In5Te6 in C2/m, monoclinic by HSE06 hybrid DFT → unit cell volume (Z = 2) 680.4 Å³
TiHfSr2O6 in Amm2, orthorhombic by DFT-LDA → unit cell volume 252.7 Å³, number of formula units Z 2
Zr2TaB6 in P6/mmm by MS1 → unit cell volume 88.21 Å³, number of formula units Z 1
Ge2As2Te5 in Cm, monoclinic by r²SCAN+rVV10 → unit cell volume 497.5 Å³, number of formula units Z 2, volume per atom 27.64 Å³
Ca2Ag4Sn3Ge in Amm2 by PET-OMat-S (machine-learned potential) → unit cell volume 485.0 Å³, number of atoms in the cell 20, volume per atom 24.25 Å³
TiLi2Cs2Se4 in C222, orthorhombic by DFT (PBEsol) → unit cell volume 530.2 Å³, number of atoms in the cell 18
Ag2MgSr in Pnma, orthorhombic by r²SCAN+rVV10 → unit cell volume (Z = 4) 399.8 Å³, volume per atom 24.99 Å³
SnGeSi4 in I-4m2, tetragonal by r2SCAN meta-GGA → unit cell volume (Z = 2) 272.1 Å³, volume per atom 22.68 Å³
Cs4Te3Se in Pm, monoclinic by DFT (PBEsol) → unit cell volume 331.0 Å³, number of atoms in the cell 8
Li2CsCl3 in P-4m2, tetragonal by LAK → unit cell volume 150.1 Å³, number of atoms in the cell 6
Hg7SeSTe5 in Cm by PET-MAD-S 1.6 (machine-learned potential) → unit cell volume (Z = 2) 929.3 Å³, volume per atom 33.19 Å³
Lu3N2 in P-3m1 by r2SCAN meta-GGA → unit cell volume 82.04 Å³, number of formula units Z 1
BrF3 (bromine(III) fluoride) in Cmc21, orthorhombic by r²SCAN+rVV10 → unit cell volume 238.6 Å³, number of formula units Z 4
NaIO3 (sodium iodate) in R3m, rhombohedral by r2SCAN meta-GGA → unit cell volume (hexagonal axes) 267.7 Å³, number of atoms in the cell 15
SnGePb6 in P3m1, trigonal by HSE06 hybrid DFT → unit cell volume 306.5 Å³, number of atoms in the cell 8, volume per atom 38.31 Å³
Ti4CuRh3 in P4/mmm, tetragonal by r2SCAN meta-GGA → unit cell volume (8 atoms) 116.9 Å³, volume per atom 14.61 Å³